Computed values

DFT-r2SCAN gives PdBiSb in P213 a Pd 4d electron count per atom (filled states) of 9.2, a mean energy of the filled palladium 4d states measured from the Fermi level of -3.57 eV, a Bi 6s electron count per atom (filled states) of 1.8, a mean energy of the filled bismuth 6s states measured from the Fermi level of -10.95 eV, a Bi 6p electron count per atom (filled states) of 3.1 and a mean energy of the filled bismuth 6p states measured from the Fermi level of -2.86 eV. DFT-r2SCAN gives MgNi6Ge6 in P6/mmm a Ni 3d electron count per atom (filled states) of 8.9, a mean energy of the filled nickel 3d states measured from the Fermi level of -2.44 eV, a Ge 4s electron count per atom (filled states) of 1.5, a mean energy of the filled germanium 4s states measured from the Fermi level of -9.45 eV, a Ge 4p electron count per atom (filled states) of 3.0 and a mean energy of the filled germanium 4p states measured from the Fermi level of -4.51 eV. DFT-r2SCAN gives Ti3Au2Zn4 in C2/m a Ti 3d electron count per atom (filled states) of 3.1, a mean energy of the filled titanium 3d states measured from the Fermi level of -1.61 eV, an Au 5d electron count per atom (filled states) of 9.6, a mean energy of the filled gold 5d states measured from the Fermi level of -5.35 eV, a Zn 3d electron count per atom (filled states) of 9.9 and a mean energy of the filled zinc 3d states measured from the Fermi level of -7.49 eV. r2SCAN+rVV10 gives CsPb2InBr8 in P-1 a Cs 5p electron count per atom (filled states) of 6.0, a Cs 5p-band center vs. VBM (occupied states) of -6.70 eV, a Pb 6s electron count per atom (filled states) of 2.0, a Pb 6s-band center vs. VBM (occupied states) of -6.35 eV, a Pb 6p electron count per atom (filled states) of 1.4 and an In 5s electron count per atom (filled states) of 0.9.